{"formula": "Er2O2Te", "sg": "C2/c", "xc": "r²SCAN", "B0 [GPa]": 69}
{"formula": "two-layer InOBr slab", "xc": "r2SCAN+rVV10", "reversible work of separation per unit interface area [J/m^2]": 0.221, "shear-mode force constant per unit area [GPa/nm]": 14.8, "interlayer gap measured between outermost atom centers [Å]": 2.781}
{"formula": "Cd2Be3O5", "sg": "I-4m2", "xc": "HSE06", "E_f [eV per atom]": -1.92}
{"formula": "strontium niobium nitride Sr₂NbN₃", "sg": "C2/c, monoclinic", "case": "vacant Sr site, 8f (0.24, 0.2, 0.86), growth conditions giving the lowest defect formation energy", "xc": "r2SCAN with HSE06 band edges", "remark": "further charges may be stable", "formation energy with the Fermi level at midgap [eV]": 2.65}
{"formula": "LiAgCl2", "sg": "R-3m", "xc": "r²SCAN", "volume [Å³ per atom]": 19.2}
{"formula": "C₆H₄N₂O", "sg": "P2₁/c, monoclinic", "xc": "r2SCAN+rVV10 shifted to the HSE06 gap", "absorption threshold for vertical transitions at α = 1 μm⁻¹ [eV]": 3.43, "computed absorption onset relative to the band gap [eV]": 0.06, "absorption threshold for vertical transitions at α = 10 μm⁻¹ [eV]": 3.45, "α at 589 nm (direct transitions only) [per μm]": 0.00, "photovoltaic efficiency limit of a 0.5 μm film from direct optical transitions [%]": 1.5}
{"formula": "C₂H₂F₃KO₄S", "sg": "P2₁/c, monoclinic", "xc": "r2SCAN+rVV10 shifted to the HSE06 gap", "refractive index at 589 nm in a direction 35° from the a axis": 1.45, "refractive index n along [010] at λ = 589 nm": 1.45, "RI at 589 nm (18° from the c axis)": 1.47}
{"formula": "AgGaTe2", "sg": "P-4m2", "xc": "r2SCAN+rVV10", "vibrational Helmholtz free energy at 50 K [meV atom⁻¹]": 19, "vibrational Helmholtz free energy at 100 K [meV atom⁻¹]": 11, "vibrational Helmholtz free energy at 200 K [meV atom⁻¹]": -19, "vibrational Helmholtz free energy at 298 K [meV atom⁻¹]": -61, "vibrational Helmholtz free energy at 600 K [meV atom⁻¹]": -233, "vibrational Helmholtz free energy at 1000 K [meV atom⁻¹]": -520}
{"formula": "Mo2BC", "sg": "Cmcm", "xc": "rev-vdW-DF2", "B0 [GPa]": 325}
{"formula": "rubidium lanthanum bismuth telluride Rb₂LaBiTe₄", "sg": "P2/m, monoclinic", "xc": "HISS", "computed direct band gap [eV]": 2.394}
{"formula": "Hg₃TeS₂F₆", "sg": "P-3m1, trigonal", "xc": "r2SCAN+rVV10", "electron effective mass m* [m0]": 1.60}
{"formula": "NbW3Co2Ni2Ge4", "sg": "Pm", "xc": "HSE06", "computed band gap [eV]": 0.00}